{"compound": "RbTmZrSe4", "space_group": "P-1", "method": "r2SCAN+rVV10", "volume of the unit cell (Z = 2) [Å³]": 442.3}
{"compound": "gamma-Cu3Sn", "space_group": "Fm-3m", "method": "MACE-MPA-0 (machine-learned potential)", "volume of the unit cell (16 atoms) [Å³]": 232.3}
{"compound": "Cd3SeS2", "space_group": "Cmc2_1", "method": "DFT-PBEsol", "volume of the unit cell [Å³]": 619.0, "number of formula units Z": 4}
{"compound": "CoAl2Si", "space_group": "Cmcm", "method": "DFT-r2SCAN", "volume of the unit cell [Å³]": 227.0, "number of formula units Z": 4}
{"compound": "VRu2WN4", "space_group": "P3m1", "method": "DFT-PBEsol", "volume of the unit cell (Z = 1) [Å³]": 75.87}
{"compound": "Pd7Ag", "space_group": "Fm-3m", "method": "r2SCAN-L", "volume of the unit cell (Z = 4) [Å³]": 496.8}
{"compound": "SrMgSF2", "space_group": "P4mm", "method": "PET-MAD-S 1.6 (machine-learned potential)", "volume of the unit cell [Å³]": 86.26, "number of atoms in the cell": 5}
{"compound": "InGa2AlAs4", "space_group": "P-42m", "method": "DFT-PBEsol", "volume of the unit cell [Å³]": 192.3, "number of formula units Z": 1}